Crystal, Space group, Functional, Result
Cd4SnGeSi2N8, #1, PET-OMAD-S (machine-learned potential), cell volume V 207.6 Å³; number of formula units Z 1; volume per atom 12.98 Å³
K5RbTe2F2, #139, r2SCAN meta-GGA, conventional cell volume 597.1 Å³; number of formula units Z 2
Ga2AlN2P, P63mc, rev-vdW-DF2, unit-cell volume 170.2 Å³; number of atoms in the cell 12; volume per atom 14.18 Å³
Ag6CdGa, #123, r2SCAN meta-GGA, cell volume (8 atoms) 139.4 Å³
Rb5KO2Te, P4/mmm, r2SCAN meta-GGA, cell volume V 344.9 Å³; number of atoms in the cell 9
RhNiAl2, #123, PET-OMat-S (machine-learned potential), unit-cell volume 51.26 Å³; number of atoms in the cell 4
L12 HfRh3, -, SevenNet-l3i5 (machine-learned potential), conventional cell volume 61.79 Å³; number of atoms in the cell 4
NaAlSnPbO6, R3, SCAN, conventional cell volume (hexagonal axes) 350.8 Å³; number of formula units Z 3
TlSr2OsMo2O12, #15, r2SCAN meta-GGA, unit-cell volume (72 atoms) 1118 Å³
AgSeF6, Fm-3m, r2SCAN meta-GGA, unit cell volume (Z = 4) 569.9 Å³
Hf5FeOs2O, #123, r2SCAN meta-GGA, volume of the unit cell (9 atoms) 144.2 Å³
CsKBr2, P-3m1, DFT (PBE), unit cell volume 174.8 Å³; number of formula units Z 1
TiTaW2Mo4, R-3m, r2SCAN meta-GGA, "volume of the conventional unit cell (hexagonal axes, Z = 3) 381.8 Å³; volume per atom 15.91 Å³"
zinc sulfide, #156, r²SCAN+rVV10, conventional cell volume 386.9 Å³; number of atoms in the cell 20
Co2AgGe4, R-3m, r2SCAN meta-GGA, unit cell volume (hexagonal axes) 327.6 Å³; number of atoms in the cell 21
TiCuCoAl, #216, DFT (PBEsol), volume of the unit cell 201.1 Å³; number of atoms in the cell 16